GGA-PBEsol gives AgAuCuSn [P3m1] a unit-cell volume (Z = 1) of 76.37 Å³ and a volume per atom of 19.09 Å³.
r2SCAN+rVV10 gives HfPtGe [Pnma] a unit cell volume (Z = 4) of 199.5 Å³ and a volume per atom of 16.62 Å³.
GGA-PBEsol gives FeNi₂W [#123] a unit cell volume of 45.64 Å³ and a number of atoms in the cell of 4.
r2SCAN+D4 predicts that Li₆NCl₃ [#87] has a cell volume of 304.2 Å³ and a number of formula units Z of 2.
GGA-PBE gives rock-salt LaN [Fm-3m] a unit cell volume of 149.5 Å³ and a number of atoms in the cell of 8.
r²SCAN predicts that NaCaBe₂(BO₃)₂F [#9] has a conventional cell volume (Z = 4) of 524.2 Å³.
r²SCAN predicts that ScInO₃ [#148] has a unit cell volume (hexagonal axes, 30 atoms) of 366.0 Å³.
GGA-PBEsol gives Rb₂AgIrCl₆ [#87] a cell volume V of 491.6 Å³, a number of atoms in the cell of 20 and a volume per atom of 24.58 Å³.
MACE-MPA-0 (machine-learned potential) predicts that Mg₂SnO₄ [#164] has a volume of the unit cell (14 atoms) of 175.3 Å³.
WC predicts that La₂PtO₂ [#139] has a conventional cell volume (Z = 2) of 192.7 Å³.
r²SCAN predicts that Li₂LaBiI₆ [#11] has a cell volume V of 791.2 Å³ and a number of atoms in the cell of 20.
r2SCAN+rVV10 gives Ag₃SeBr [#160] a unit cell volume (hexagonal axes, 15 atoms) of 366.0 Å³.
r²SCAN predicts that Ta₂NbV₃Mn₆ [#65] has a volume of the unit cell (24 atoms) of 310.4 Å³.
r2SCAN+rVV10 predicts that SnSe [P21/m] has a cell volume V (Z = 2) of 106.1 Å³.
r²SCAN predicts that AgPdSn [#216] has a unit cell volume of 247.9 Å³ and a number of formula units Z of 4.
r²SCAN gives CsGaP₂ [#67] a cell volume V of 447.2 Å³, a number of atoms in the cell of 16 and a volume per atom of 27.95 Å³.
GGA-PBEsol gives Cs₂RbTaS₂Se₂ [#37] a unit-cell volume (32 atoms) of 1162 Å³.
r²SCAN predicts that CaO [#186] has a unit cell volume (Z = 4) of 142.7 Å³.
GGA-PBEsol gives Ir₇Ga [#225] a volume of the conventional unit cell of 449.9 Å³ and a number of atoms in the cell of 32.
r2SCAN+D3(BJ) gives InSbSeTe2 [C2/m] a volume of the conventional unit cell of 609.0 Å³ and a number of atoms in the cell of 20.
r²SCAN gives AgAlSe₂ [#8] a cell volume V of 200.5 Å³ and a number of formula units Z of 2.
SevenNet-l3i5 (machine-learned potential) gives PbSiC2 [R3m] a unit cell volume (hexagonal axes, 12 atoms) of 168.8 Å³.
GGA-PBEsol gives Ca4Mn4Sn3Ge [I4mm] (remark: not the ground state) a volume of the unit cell (24 atoms) of 547.0 Å³.
AM05 gives PbTe₂ [#140] a unit cell volume of 388.8 Å³ and a number of atoms in the cell of 12.